Calculated properties

According to r²SCAN+rVV10, GeAs2Te4 (space group R-3m) has a gap slope with pressure of -111 meV/GPa, a calculated gap slope with log volume of 3.78 eV and a hydrostatic bulk modulus of 34.1 GPa.
At the r²SCAN+rVV10 level, C13H16N6O (space group P-1) shows an electron mass (at 2° from a) of 2.5 m_e, an electron mass (at 2° from the normal to the ac plane) of 12 m_e and an electron mass (at 14° from c) of 18 m_e.
At the r²SCAN+rVV10 level, orthorhombic Ni2Si(100)/tetragonal SrWO4(112) shows a shortest distance across of 1.92 Å and an interface dipole of 0.857 eV.
At the r2SCAN level, La3Ga3Si2 (space group Cmcm) shows a mean interband ε2 from 800 to 2500 nm of 31.
At the r²SCAN+rVV10 level, Dy6FeTe2 (space group P-62m) shows a site moments without 4f moments (Fe) of 2.46 μB.
According to TPSSh, CsRb3Sb2F10 (space group Amm2) (remark: doubtful: it includes the strain energy of another functional's geometry) has an energy of mixing from Rb2SbF5 and Cs2SbF5 in the Cmcm structure of 2.269 meV/atom.
According to PBEsol, CrFe2Ru (space group I-4m2) (remark: doubtful) has a density of 9.636 g/cm³, a mean distance to the nearest neighbour of 2.522 Å, a lattice constant a of 3.588 Å, a lattice constant c of 7.087 Å and a shortest distance from Ru to another atom of 2.522 Å.
At the r2SCAN level, Mn2Zn5Ga (space group Pbam) shows a log moment slope with log volume of 0.82 and a hydrostatic bulk modulus of 91.6 GPa.
According to r2SCAN, Sc3Pd2Au2 (space group C2/m) has an elastic constant (C11) of 155 GPa, an elastic constant (C12) of 93.8 GPa, an elastic constant (C13) of 85.9 GPa, an elastic constant (C22) of 141 GPa, an elastic constant (C23) of 105 GPa and an elastic constant (C33) of 165 GPa.
According to r²SCAN+rVV10, K3Tl5Br8 (space group R-3m) has a hole mass (in the ab plane) of 0.42 m_e and a hole mass (along c) of 0.41 m_e.
At the r²SCAN+rVV10 with HSE06 band edges level, cubic Na2S(111) deposited on rhombohedral Al4C3(0001) shows a valence offset (film less substrate) of -0.610 eV and a conduction offset (film less substrate) of 0.833 eV.
According to r2SCAN, Hf2TiNiPd3As4 (space group Pm) has a plasma frequency of 0.78 eV, a rms Fermi velocity of 2.29 ×10⁵ m/s, a resistivity times mean free path of 196 ×10⁻¹⁶ Ω m², a lowest plasma frequency of 0.54 eV, a highest plasma frequency of 1.01 eV and a resistivity times mean free path along best axis of 114 ×10⁻¹⁶ Ω m².
At the r²SCAN+rVV10 level, RbBiZn2Br8 (space group R-3) shows a nearest neighbours (Zn–Br) of 2.32 Å, a nearest neighbours (Bi–Br) of 2.87 Å and a nearest neighbours (Rb–Br) of 3.81 Å.
According to r2SCAN, CoNi3Ga4 (space group I4/mmm) has a bulk modulus of 172 GPa.
At the r²SCAN+rVV10 level, RbSc5Te8 (space group C2/m) shows an elastic constant (C11) of 59.9 GPa, an elastic constant (C12) of 18.9 GPa, an elastic constant (C13) of 23.3 GPa, an elastic constant (C22) of 73.2 GPa, an elastic constant (C23) of 19.5 GPa and an elastic constant (C33) of 58.2 GPa.
At the HSE06 level, In(OH)3 (space group R-3) (carriers: electrons) shows an electron mass in HSE06, in the lightest direction of 0.37 mₑ, an electron mass in HSE06, in the heaviest direction of 0.38 mₑ, a density-of-states mass of the electrons in HSE06 of 0.37 mₑ, an assured density-of-states mass of the electrons in HSE06 of 0.37 mₑ, a complexity factor of the electrons in HSE06 of 1 and an assured complexity factor of the electrons in HSE06 of 1.
According to HSE06, a P antisite on the Al site in ordered In0.25Al0.75P (space group P-43m) has an emission width at 300 K (hole capture at charge +1) of 0.33 eV.
According to r²SCAN+rVV10, α-MnTe (space group P63/mmc) has a bulk modulus of 56 GPa. Measurements on it find a bulk modulus of 54 GPa.
According to r2SCAN, ordered TaGe0.25Si1.75 (space group P6222) has a volume of 14.6 Å³/atom.
According to r2SCAN, VFe2Ni5 (space group Fmm2) has a nearest neighbours (Ni–Ni) of 2.45 Å, a nearest neighbours (Fe–Ni) of 2.49 Å and a nearest neighbours (V–Ni) of 2.49 Å.
At the r²SCAN with HSE06 band edges level, a Li-site vacancy in Li2ScIO6 (space group R3) (site 3a at 0 0 0.49) (remark: further charges may be stable) shows a transition level above valence band (0/-1) of 1.20 eV and a transition level below conduction band (0/-1) of 3.46 eV.
According to r2SCAN, YRuCu (space group Imma) has a mean Bader charge (Y) of 1.54 e, a mean Bader charge (Ru) of -1.04 e and a mean Bader charge (Cu) of -0.51 e.
According to r²SCAN+rVV10, Hg2ZnF8 (space group P-1) has a calculated band gap of 0.33 eV.
At the r²SCAN+U level, Cr3SbO6 (space group P2/c) shows a volume of 11.4 Å³/atom.
According to r²SCAN+rVV10, CrP2Se6 (space group R3) has a magnetisation of 0.11 T and a spin polarisation at Fermi level of 100 %.
According to spin-polarised G0W0 from HSE06, InMoO3 (space group R-3) (start: HSE06) has a margin from the conduction edge up to the lowest empty d level by G0W0 from HSE06 of 1.27 eV.
According to r²SCAN+rVV10, Pb2(HF2)F3 (space group Cmcm) has a nearest neighbours (H–F) of 1.13 Å and a nearest neighbours (Pb–F) of 2.26 Å.
According to r²SCAN+rVV10, a neutral Sb-site vacancy in stibnite (Sb2S3) (site 4c at 0.03 0.25 0.17, Sb-rich) has a formation energy of 2.38 eV.
According to r²SCAN0, CaCF6 (space group Fm-3m) (no spin) has a calculated least direct gap of 9.93 eV and a density of 2.59 g/cm³.
According to r2SCAN, Ti2Cr2C3 (space group C2/m) (remark: metallic, and in good metals electrons carry most of the heat) has a bulk over shear modulus of 1.44, a longitudinal sound speed of 8.45 km/s, a transverse sound speed of 5.07 km/s, a mean sound speed of 5.61 km/s, a Debye temperature of 763 K and a minimum lattice thermal conductivity of 2.2 W/(m K).
According to r2SCAN, ordered Mg0.75Zn0.25Zr3 (space group P4/mmm) has an electrons per atom (filled shells, Zr 4d) of 3.3, a band centre from the Fermi level (filled shells, Zr 4d) of -1.19 eV, an electrons per atom (filled shells, Zn 3d) of 9.9 and a band centre from the Fermi level (filled shells, Zn 3d) of -6.68 eV.
According to r²SCAN+rVV10, Ti3Te4 (space group C2/m) has a magnetic moment of 0.05 μB/atom.